With DFT (r2SCAN), we obtain for C7 Nb2 Zr6 [Fm-3m, cubic] a magnetic moment per formula unit of 0.00 μB.
With DFT (r2SCAN), we obtain for sylvanite AgAuTe4 a magnetic moment per formula unit of 0.00 μB.
Calculations on F3 Ni1 O3 V2 [Pc, monoclinic] with DFT (r2SCAN) (remark: another spin order may be lower) yield a magnetic moment per formula unit of 5.00 μB.
Calculations on Cs3PO4 (cesium phosphate) [Cm, monoclinic] with DFT (PBEsol) yield a magnetic moment per formula unit of 0.00 μB.
Calculations on Fe6BSiGe [P-6] with r²SCAN-L (remark: another spin order may be lower) yield a magnetic moment per formula unit of 12.81 μB.
With PBEsol+SOC, we obtain for Mg1 Ni1 O2 [Pmmm, orthorhombic] a magnetic moment per formula unit of 0.00 μB.
With rev-vdW-DF2, we obtain for Mo1 Se1 Te3 V1 [P3m1, trigonal] (remark: another spin order may be lower) a magnetic moment per formula unit of 0.86 μB.
With DFT (PBEsol), we obtain for Ag7 Tc2 Ti3 [P4/mmm, tetragonal] a magnetic moment per formula unit of 0.00 μB.
Calculations on Ge1 I2 La2 [Pnma, orthorhombic] with r²SCAN+rVV10 yield a magnetic moment per formula unit of 0.00 μB.
Calculations on ZrTi2Cr2N5 [R3m] with DFT (PBEsol) (remark: another spin order may be lower) yield a magnetic moment per formula unit of 4.35 μB.
Calculations on Hg1 O5 Si2 [Cmm2, orthorhombic] with r²SCANh yield a magnetic moment per formula unit of 0.00 μB.
With HSEsol, we obtain for cubic SRO a magnetic moment per formula unit of 2.15 μB.